First-principles data

Calculations on MoS3 (Imma) (under biaxial strain of +2% in the (001) plane) with hybrid DFT (HSE06) yield an average DOS within approximately ±0.2 eV of the Fermi level of 0.494 states/eV per atom, a strain energy of 9.197 meV/atom and an average in-plane stress (σxx + σyy)/2 (tensile > 0) of 4.050 GPa.
Calculations on AgAuO2 (P21/c) with r2SCAN+SOC (remark: The undoped crystal's own electrons and holes change the coefficient by 10 μV/K or more up to 10¹⁹ per cm³ at 900 K, and the second set's often at heavier doping and lower temperature too. Those values, of which some even have their sign reversed, hang on the gap, and on giving electrons and holes the same relaxation time. r2SCAN usually makes a gap too narrow. HSE06 gives these bands a gap of 1.85 eV) yield an undoped Seebeck coefficient along the best-conducting direction at 600 K of -608 uV/K, an undoped Seebeck coefficient along the best-conducting direction at 900 K of -432 uV/K, a thermopower S at 600 K (undoped, direction of second-highest electrical conductivity) of -116 uV/K, a thermopower S at 900 K (undoped, direction of second-highest electrical conductivity) of -65 uV/K, a thermopower S at 600 K (undoped, direction of third-highest electrical conductivity) of 379 uV/K and a thermopower S at 900 K (undoped, direction of third-highest electrical conductivity) of 175 uV/K.